DFT results

At the r²SCAN, harmonic level, FeB-type hafnium monosilicide shows a lowest optical phonon at Γ (negative if imaginary) by r2SCAN of 111 cm⁻¹, a highest phonon at Γ without the LO shift by r2SCAN of 409 cm⁻¹, a lowest phonon among the waves that double the cell (negative if imaginary) by r2SCAN of 74 cm⁻¹, a most imaginary phonon (negative, or 0 if there is none) by r2SCAN of 0 cm⁻¹, a top of the phonon spectrum by r2SCAN of 419 cm⁻¹ and a mean phonon frequency by r2SCAN of 237 cm⁻¹.
According to r²SCAN, harmonic, monoclinic PrHfF7 (P21, No. 4) has a lowest optical phonon at Γ (negative if imaginary) by r2SCAN of 34 cm⁻¹, a highest phonon at Γ without the LO shift by r2SCAN of 639 cm⁻¹, a lowest phonon among the waves that double the cell (negative if imaginary) by r2SCAN of 28 cm⁻¹, a most imaginary phonon (negative, or 0 if there is none) by r2SCAN of 0 cm⁻¹, a top of the phonon spectrum by r2SCAN of 639 cm⁻¹ and a mean phonon frequency by r2SCAN of 250 cm⁻¹.